First-principles data

| Formula | Symmetry | Method | Result |
|---|---|---|---|
| Zr5Pb3Sn | P6_3/mcm, hexagonal | r2SCAN meta-GGA | volume of the unit cell (18 atoms) 415.1 Å³; volume per atom 23.06 Å³ |
| TiSn2S2SeTe3 | P1 | r2SCAN+D3(BJ) | volume of the unit cell (Z = 1) 247.4 Å³ |
| BaLa4Cu5O15 | P4/m, tetragonal | r2SCAN meta-GGA | volume of the unit cell (25 atoms) 287.2 Å³; volume per atom 11.49 Å³ |
| Zr4TiO10 | Immm, orthorhombic | DFT (PBEsol) | volume of the unit cell 314.6 Å³; number of formula units Z 2 |
| MgThN2 | P3m1, trigonal | r2SCAN meta-GGA | volume of the unit cell (4 atoms) 65.00 Å³; volume per atom 16.25 Å³ |
| V18PtSi18As17 | P4mm, tetragonal | r2SCAN meta-GGA | volume of the unit cell 770.6 Å³; number of atoms in the cell 54 |
| ZnHgSeTe | R3m, rhombohedral | PET-MAD-S 1.6 (machine-learned potential) | volume of the unit cell (hexagonal axes) 346.9 Å³; number of formula units Z 3; volume per atom 28.91 Å³ |
| GaBN2 | P-4m2, tetragonal | mBEEF | volume of the unit cell 33.40 Å³; number of atoms in the cell 4 |
| RbScTe2 | R-3m, rhombohedral | r2SCAN+rVV10 | volume of the unit cell (hexagonal axes) 403.2 Å³; number of atoms in the cell 12; volume per atom 33.60 Å³ |
| Nb3Ru4Ir | I4/mmm | r2SCAN meta-GGA | volume of the unit cell 243.9 Å³; number of atoms in the cell 16 |
| Ga3In3P2Sb4 | Cm | PET-OMat-S (machine-learned potential) | volume of the unit cell 714.0 Å³; number of formula units Z 2 |
| ScIn3AlN5 | R3m | SevenNet-l3i5 (machine-learned potential) | volume of the unit cell (hexagonal axes) 441.0 Å³; number of formula units Z 3 |